RhNa3Cl6 in P-31c, valence-band holes / HSE06+SOC (remark: The holes are so heavy that they may hop rather than move in bands, which the calculation assumes) / Seebeck coefficient at 300 K and a carrier concentration of 1e+18 cm⁻³: 773 μV K⁻¹ / Seebeck coefficient at 300 K and a carrier concentration of 1e+19 cm⁻³: 575 μV K⁻¹ / Seebeck coefficient at 300 K and a carrier concentration of 1e+20 cm⁻³: 376 μV K⁻¹ / Seebeck coefficient at 300 K and a carrier concentration of 1e+21 cm⁻³: 174 μV K⁻¹
CeGdCu2O2Se2 in P4mm / r2SCAN / 300 K effective density of valence-band states N_V: 7e+20 cm⁻³ / VB1–VB2 splitting in the spin channel of the VBM: 0.99 eV / energy offset to the valence-band maximum of the other spin channel: 1.02 eV
Ge3As2P in C2/m / HSE06 / calculated bandgap energy: 1.09 eV
Sn2RuSc6 in P-62m / r2SCAN / λ at the reflectance dip: 430 nm / reflectance at the dip minimum: 43 %
ZnNi4Zr in F-43m / r2SCAN / minimum Ni–Ni interatomic distance: 2.36 angstrom / minimum nickel–zinc bond distance d_min: 2.78 angstrom / minimum zirconium–nickel bond distance d_min: 2.78 angstrom
tetragonal AgTaF6(001) covered by tetragonal AuI(001) / r2SCAN+rVV10 / work of separation: 0.36 J m⁻² / shortest nearest-neighbor distance across the interface: 2.84 angstrom / interface dipole potential step ΔV: -1.33 eV
GaVTi in P4/nmm / r2SCAN / magnetic moment: 0.00 μB/atom
BiNaSiS4 in P2_1/c / r2SCAN / minimum silicon–sulfur bond distance d_min: 2.10 angstrom / minimum bismuth–sulfur bond distance d_min: 2.71 angstrom / minimum sodium–sulfur bond distance d_min: 2.95 angstrom
Mg6ScCa in P-6m2 / r2SCAN / number of 3d electrons per scandium atom in filled states: 2.2 / scandium 3d band centre (filled states only, Fermi level at zero): -0.93 eV
IrSr3C4 in C2/m / r2SCAN / (ρλ)_max (worst transport axis): 67.5 ×10⁻¹⁶ Ω m²
Sn4Cu2Y3 in C2/m / r2SCAN / number of 5p electrons per tin atom in filled states: 3.1 / tin 5p band centre (filled states only, Fermi level at zero): -2.86 eV
ZnCd4S2Se3 in R3m, +2% biaxial strain in the (0001) plane / PET-OMAD-S (machine-learned potential) / lowest zone-center optical phonon frequency (negative if imaginary): 25.61 cm⁻¹